Simulation summary

Crystal & Symmetry & Method & Result \\
\hline
Rb4Ac3PuS8 & R-3m, #166 & r2SCAN+rVV10 & magnetization M 0.3 μ_B/atom \\
PbWO4I & C2/m, #12 & r2SCAN+rVV10 & in-plane effective electron mass m*_e,∥ 7.5 m0; electron DOS mass m_de 4.0 m0; CB effective density of states at room temperature 2e+20 per cm³; energy of the next conduction band above the lowest one 2.75 eV; m_h* 2.3 m0; m_h* (∥ layers) 2.1 m0 \\